Q: What does TM give for TaNb2VN4 (space group Pmm2)?
A: The unit-cell volume (Z = 1) is 82.32 Å³.

Q: What does SevenNet-l3i5 (machine-learned potential) give for YSF (space group P-6m2, no. 187)?
A: The unit-cell volume is 50.81 Å³ and the number of atoms in the cell is 3.

Q: What does RPBE give for In₂PSb (space group P3m1, no. 156)?
A: The unit-cell volume is 128.1 Å³, the number of formula units Z is 1 and the volume per atom is 32.02 Å³.

Task: estimate the PBE+rVV10L result for Sc₃GaGe (space group Pm-3m, no. 221).
Answer: unit-cell volume (Z = 1) 124.9 Å³